Calculated properties

AuAgS₂ (C2/m) by r2SCAN -> unit cell volume (8 atoms) 168.5 Å³
AlBO₃ (Pna2₁) by r2SCAN -> unit cell volume (Z = 8) 308.4 Å³, volume per atom 7.710 Å³
Y3Co2Si2 (Pbcm) by r2SCAN -> unit cell volume (Z = 4) 528.4 Å³, volume per atom 18.87 Å³
La2Rh5B4 (Fmmm) by r2SCAN -> unit cell volume (Z = 4) 627.4 Å³
rhombohedral Sb₂Te₃ (R3̄m) by PBE -> unit cell volume (hexagonal axes, 15 atoms) 535.1 Å³, volume per atom 35.67 Å³
CuIr (Pm3̄m) by r2SCAN -> unit cell volume 25.76 Å³, number of formula units Z 1
Cu₄Si (I4/m) by r2SCAN-L -> unit cell volume (Z = 2) 118.2 Å³, volume per atom 11.82 Å³
NiPt₂Mg (I4/mmm) by r2SCAN -> unit cell volume (Z = 2) 113.9 Å³
L12 Cu₃Au by LDA -> unit cell volume (4 atoms) 49.72 Å³
γ-NH₄Br (P4/nmm) by r2SCAN+D4 -> unit cell volume (12 atoms) 131.4 Å³, volume per atom 10.95 Å³
AlSiCN (R3m) by r2SCAN -> unit cell volume (hexagonal axes) 124.8 Å³, number of formula units Z 3
VNa₃S₃Se (R3m) by HSE06 -> unit cell volume (hexagonal axes, Z = 3) 977.1 Å³
AlWTi₂ (Fm3̄m) by PET-OMAD-S (machine-learned potential) -> unit cell volume 248.1 Å³, number of formula units Z 4
hexagonal diamond Sn by GFN1-xTB (tight binding) -> unit cell volume (4 atoms) 138.1 Å³
vacancy-ordered double perovskite ZrRb₂Cl₆ (Fm3̄m) by PBEsol -> unit cell volume (36 atoms) 1031 Å³, volume per atom 28.64 Å³
CaAgSn2 (I4/mmm) by r2SCAN -> unit cell volume (16 atoms) 386.6 Å³, volume per atom 24.16 Å³